Within HSE06 hybrid DFT, zirconium titanium carbide (ZrTiC$_2$) in P$\bar{3}$m1 is found to have a cell volume of 90.66 Å³, a number of formula units Z of 2 and a volume per atom of 11.33 Å³. the Pt-Pd-Ni compound Pt$_2$Pd$_3$Ni$_3$ in Pmmm was studied in SevenNet-l3i5 (machine-learned potential), where its cell volume (Z = 1) equals 110.7 Å³. spinel CoCr2O4 in Fd-3m was studied in vdW-DF-cx, where its unit cell volume equals 562.2 Å³ and its number of atoms in the cell equals 56. Within SevenNet-0 (machine-learned potential), the Mo-Ir compound MoIr$_8$ in I4/mmm is found to have a cell volume V (Z = 2) of 263.9 Å³.